DFT results

* amorphous Ga29As21Ge11Se39: r2SCAN with HSE06's shift (remark: a learned potential made the glass) n at 1550 nm 3.016
* amorphous As21Se67S12 (at.%): r2SCAN with HSE06's shift (remark: a learned potential made the glass) n at 1550 nm 2.635
* amorphous Ge49Sb20Se31 (at.%): r2SCAN with HSE06's shift (remark: a learned potential made the glass) n at 1550 nm 4.421
* amorphous In10Se19S71 (at.%): r2SCAN with HSE06's shift (remark: a learned potential made the glass) n at 1550 nm 2.262
* amorphous As47Te31Se22: r2SCAN with HSE06's shift (remark: a learned potential made the glass) n at 1550 nm 3.704
* amorphous Ge35Sb14Te22Se29 (at.%): r2SCAN with HSE06's shift (remark: a learned potential made the glass) n at 1550 nm 4.291
* amorphous Si36As24Te40 (at.%): r2SCAN with HSE06's shift (remark: a learned potential made the glass) n at 1550 nm 3.236
* amorphous Ge40Si12Te28Se20 (at.%): r2SCAN with HSE06's shift (remark: a learned potential made the glass) n at 1550 nm 3.925